{"formula": "B19 MoRh", "case": "absolute temperature 600 K", "xc": "DFT (r2SCAN)", "remark": "metallic, and in good metals electrons carry most of the heat; the lattice part leaves out scattering by electrons, so may be too high", "lattice thermal conductivity (k_L) [W/(m K)]": 10, "phonon thermal conductivity of the isotopically pure crystal [W/(m K)]": 11, "lattice thermal conductivity of a polycrystal with 100 nm grains [W/(m K)]": 8.7, "thermal diffusivity due to phonons [mm²/s]": 3.7, "constant-volume heat capacity [MJ/(m³ K)]": 2.82, "heat-capacity-weighted anharmonic linewidth-to-frequency ratio in percent": 0.95}
{"formula": "RhSbS3", "sg": "Pnma", "case": "at 600 K", "xc": "DFT (r2SCAN)", "lattice thermal conductivity (k_L) [W/(m K)]": 2.5, "phonon thermal conductivity of the isotopically pure crystal [W/(m K)]": 2.5, "lattice thermal conductivity of a polycrystal with 100 nm grains [W/(m K)]": 2.0, "thermal diffusivity due to phonons [mm²/s]": 1.2, "constant-volume heat capacity [MJ/(m³ K)]": 2.01, "heat-capacity-weighted anharmonic linewidth-to-frequency ratio in percent": 2.7}
{"formula": "defect chalcopyrite ZnIn₂Se₄", "case": "absolute temperature 300 K", "xc": "r2SCAN+rVV10", "κ_L along a [W/(m K)]": 4.7, "phonon thermal conductivity along b [W/(m K)]": 4.7, "lattice thermal conductivity κ_l in the c direction [W/(m K)]": 5.1}
{"formula": "LaCoB3O7", "sg": "Cmme", "case": "at 300 K", "xc": "r2SCAN+U", "κ_L along a [W/(m K)]": 9.7, "phonon thermal conductivity along b [W/(m K)]": 10, "lattice thermal conductivity κ_l in the c direction [W/(m K)]": 9.2}
{"formula": "CaMn8S16", "sg": "P-3m1", "case": "at 600 K", "xc": "r2SCAN+rVV10", "remark": "metallic, and in good metals electrons carry most of the heat; the lattice part leaves out scattering by electrons, so may be too high", "κ_L along a [W/(m K)]": 4.7, "phonon thermal conductivity along b [W/(m K)]": 4.7, "lattice thermal conductivity κ_l in the c direction [W/(m K)]": 0.85}
{"formula": "tetragonal Ca₂ZnBiN", "sg": "P4/mmm", "case": "absolute temperature 300 K", "xc": "DFT (r2SCAN)", "remark": "metallic, and in good metals electrons carry most of the heat; the lattice part leaves out scattering by electrons, so may be too high", "κ_L along a [W/(m K)]": 3.8, "phonon thermal conductivity along b [W/(m K)]": 3.8, "lattice thermal conductivity κ_l in the c direction [W/(m K)]": 5.0}
{"formula": "orthorhombic Mg₂OSe", "sg": "Pmmn", "case": "absolute temperature 600 K", "xc": "DFT (r2SCAN)", "lattice thermal conductivity (k_L) [W/(m K)]": 3.9, "phonon thermal conductivity of the isotopically pure crystal [W/(m K)]": 4.0, "lattice thermal conductivity of a polycrystal with 100 nm grains [W/(m K)]": 3.2, "thermal diffusivity due to phonons [mm²/s]": 1.5, "constant-volume heat capacity [MJ/(m³ K)]": 2.62, "heat-capacity-weighted anharmonic linewidth-to-frequency ratio in percent": 4.7}
{"formula": "33R-SiC", "sg": "R3m", "case": "absolute temperature 300 K", "xc": "DFT (r2SCAN)", "κ_L along a [W/(m K)]": 360, "phonon thermal conductivity along b [W/(m K)]": 360, "lattice thermal conductivity κ_l in the c direction [W/(m K)]": 310, "observed": "SiC (6H, P63mc): thermal conductivity 4.9 W/(cm K), or 490 W/(m K) (single crystal, in the basal plane, 300 K, n-type, N impurity 1e17 per cm3, longitudinal heat flow), thermal conductivity 273 W/(m K) (single crystal, along c, 300 K, semi-insulating)"}